DFT results

USbAs in P4/nmm, No. 129 was studied in DFT (r2SCAN), where its principal EFG component V$_{zz}$ at the Sb site equals -31.4 ×10²¹ V/m², its quadrupole asymmetry parameter for antimony equals 0.04, its absolute value of eQV_zz/h at the antimony nucleus equals 413 MHz, its position of the highest-frequency peak in the antimony NQR spectrum equals 124 MHz, its principal EFG component V$_{zz}$ at the As site equals 3.67 ×10²¹ V/m² and its quadrupole asymmetry parameter for arsenic equals 0.99.

ordered Ba$_{1.5}$Sr$_{0.5}$Si in Pmc2$_1$, No. 26 was studied in HSE06 + spin-orbit coupling, where its Seebeck coefficient S (undoped, DOS scattering, 300 K) equals -497 uV/K, its Seebeck coefficient S (undoped, DOS scattering, 600 K) equals -344 uV/K and its Seebeck coefficient S (undoped, DOS scattering, 900 K) equals -284 uV/K.

Within r2SCAN+rVV10, a-Si$_{0.73}$Al$_{0.15}$Na$_{0.12}$O$_{1.745}$ (remark: a learned potential made the glass; the cells have voids) is found to have a harmonic c$_V$ at 100 K of 0.290 J/(g K), a harmonic c$_V$ at 150 K of 0.443 J/(g K), a harmonic c$_V$ at 200 K of 0.569 J/(g K), a harmonic c$_V$ at 250 K of 0.675 J/(g K), a harmonic c$_V$ at 300 K of 0.763 J/(g K) and a harmonic c$_V$ at 400 K of 0.896 J/(g K).

Y$_2$PdAuAl$_4$ in Amm2, No. 38 was studied in DFT (r2SCAN), where its N(E$_F$) with SOC equals 0.25 per eV per atom.

Within DFT (r2SCAN), Dy$_3$TaO$_7$ in C222$_1$, No. 20 is found to have an electron effective mass along c of 0.85 m0, an electron effective mass along the b axis of 2.3 m0 and a m$_e$* along a of 3.7 m0.

The (101) surface of ZnTaO$_3$ in P$\bar{1}$, No. 2 was studied in DFT (r2SCAN), where its surface energy σ equals 0.74 J/m2.

Tl4TiO4 in Pnma was studied in r2SCAN+rVV10, where its bulk modulus B equals 10 GPa.

LiMnC in Fddd, No. 70 was studied in DFT (r2SCAN), where its mean atomic volume equals 10.1 Å^3/atom.